Computed values

LaBi$_{2}$FeO$_{6}$ (R3, no. 146) was studied in DFT-PBE, where its unit cell volume (hexagonal axes, 30 atoms) equals 470.1 Å³.
chalcopyrite magnesium silicon arsenide was studied in DFT-PBEsol, where its conventional cell volume (Z = 4) equals 374.4 Å³.
C7H7BrO4 (P-1) was studied in SevenNet-0+D3(BJ) (machine-learned potential), where its unit cell volume (38 atoms) equals 418.7 Å³ and its volume per atom equals 11.02 Å³.
Na2CAs2 (I4/mmm) was studied in PET-MAD-S 1.6 (machine-learned potential), where its cell volume (Z = 2) equals 325.4 Å³.
ScNbO4 (P-4m2) was studied in PET-OMat-S (machine-learned potential), where its cell volume V equals 65.86 Å³ and its number of formula units Z equals 1.
La$_{2}$Pd$_{3}$GaAs$_{4}$ (P$\bar{4}$m2, no. 115) was studied in DFT-r2SCAN, where its volume of the conventional unit cell (10 atoms) equals 202.0 Å³.
Within DFT-r2SCAN, hexagonal PuAl$_{3}$ is found to have a unit cell volume of 461.8 Å³ and a number of formula units Z of 6.
Within r²SCAN+rVV10, Cs$_{7}$Sn$_{2}$I$_{8}$Br$_{3}$ (P4/mmm, no. 123) is found to have a conventional cell volume of 864.6 Å³, a number of formula units Z of 1 and a volume per atom of 43.23 Å³.
Within DFT-r2SCAN, Ta$_{4}$NbV$_{3}$C$_{4}$ (Pm, no. 6) is found to have a volume of the conventional unit cell (12 atoms) of 153.4 Å³.
antimony sulfobromide (Pnma, no. 62) was studied in PET-OMat-S+D3(BJ) (machine-learned potential), where its cell volume (Z = 4) equals 313.4 Å³.
Within DFT-r2SCAN, TiAu$_{2}$Al (Fm$\bar{3}$m, no. 225) is found to have a conventional cell volume (Z = 4) of 263.6 Å³ and a volume per atom of 16.48 Å³.
Within DFT-r2SCAN, Mn6Fe3Sb8 (C2) is found to have a unit cell volume of 681.7 Å³, a number of atoms in the cell of 34 and a volume per atom of 20.05 Å³.